compound	space group	case	functional	result
Hf₄IrAg	P4/mmm, No. 123	-	r2SCAN	formation energy relative to the convex hull 53 meV atom⁻¹; E_coh per atom 6.31 eV/atom; N(EF) 0.51 per eV per atom; Sommerfeld parameter γ from the bare DOS at EF 7.20 mJ/(mol K²); D_calc 14.3 g/cm^3; formation energy per atom including spin-orbit coupling -0.407 eV/atom
WPt₂Ni	I4/mmm, No. 139	(100)-oriented surface, 3.8 Å film	PBEsol+DMFT	Sommerfeld parameter γ 13.404 mJ/(mol K²)
TiV₂C₃	C2/m, No. 12	-	r2SCAN	formation energy relative to the convex hull 44 meV atom⁻¹; E_coh per atom 6.83 eV/atom; N(EF) 0.46 per eV per atom; Sommerfeld parameter γ from the bare DOS at EF 6.48 mJ/(mol K²); D_calc 5.55 g/cm^3
Al₂SbBi	P4̄m2, No. 115	-	PET-OMAD-S (machine-learned potential)	lowest q = 0 optical phonon frequency ν_opt (minus sign if imaginary) 56.75 cm⁻¹; linear CTE α_avg (300 K) 5.358 10⁻⁶/K; Grüneisen parameter at 300 K 0.596; isobaric heat capacity Cp at T = 300 K 92.36 J/(mol K); standard entropy at 298.15 K 143.88 J/(mol K)
TiNiRhCu	F-43m	-	r2SCAN	formation energy relative to the convex hull 88 meV atom⁻¹; E_coh per atom 5.10 eV/atom; N(EF) 0.38 per eV per atom; Sommerfeld parameter γ from the bare DOS at EF 3.60 mJ/(mol K²); D_calc 8.88 g/cm^3
FeSi₅	I4/mcm, No. 140	-	PBEsol+DMFT	Sommerfeld parameter γ 4.428 mJ/(mol K²)
RuPdAs₆	Pn3̄, No. 201	-	a learned potential, quasi-harmonic to first order, at constant pressure, without any electrons' part, on a structure that the potential relaxed and DFT didn't	constant-pressure heat capacity at 300 K from a machine-learning potential 184.8 J/(mol K)
Hf4C3As	P63/mmc	-	r2SCAN	formation energy relative to the convex hull 0.0 meV atom⁻¹; E_coh per atom 7.50 eV/atom; N(EF) 0.20 per eV per atom; Sommerfeld parameter γ from the bare DOS at EF 3.76 mJ/(mol K²); D_calc 12.13 g/cm^3; formation energy per atom including spin-orbit coupling -1.107 eV/atom
LaCr₄Al₈	I4/mmm, No. 139	-	r2SCAN	S_vib(50 K) 14 J/(mol K); S_vib(100 K) 77 J/(mol K); S_vib(200 K) 221 J/(mol K); S_vib(298 K) 332 J/(mol K); S_vib(600 K) 546 J/(mol K); S_vib(1000 K) 708 J/(mol K)
Zr₆Co₂In	Immm, No. 71	-	r2SCAN	formation energy relative to the convex hull 104 meV atom⁻¹; E_coh per atom 5.28 eV/atom; N(EF) 0.85 per eV per atom; Sommerfeld parameter γ from the bare DOS at EF 18.00 mJ/(mol K²); D_calc 7.07 g/cm^3
orthorhombic RuB₂	-	-	r2SCAN	Cv(50 K) 3.3 J/(mol K); Cv(100 K) 13.8 J/(mol K); Cv(200 K) 33.9 J/(mol K); Cv(298 K) 48.6 J/(mol K); Cv(600 K) 66.3 J/(mol K); Cv(1000 K) 71.4 J/(mol K)
delafossite PdCrO₂	-	-	r²SCAN+U	Cv(50 K) 10.8 J/(mol K); Cv(100 K) 28.4 J/(mol K); Cv(200 K) 56.0 J/(mol K); Cv(298 K) 73.2 J/(mol K); Cv(600 K) 91.6 J/(mol K); Cv(1000 K) 96.8 J/(mol K)
ThMgSi₂	I4₁/amd, No. 141	-	r2SCAN	formation energy relative to the convex hull 0.0 meV atom⁻¹; E_coh per atom 4.77 eV/atom; N(EF) 0.60 per eV per atom; Sommerfeld parameter γ from the bare DOS at EF 5.68 mJ/(mol K²); D_calc 6.28 g/cm^3; formation energy per atom including spin-orbit coupling -0.524 eV/atom
Ta₅Ru	Cmmm, No. 65	-	PBEsol+DMFT	Sommerfeld parameter γ 10.752 mJ/(mol K²)
Hf₂ZrTiN₄	Pmmm, No. 47	-	PBEsol+DMFT	Sommerfeld parameter γ 7.688 mJ/(mol K²)
Hf₂CoIn	P4/mmm, No. 123	-	PBEsol+DMFT	Sommerfeld parameter γ 13.308 mJ/(mol K²)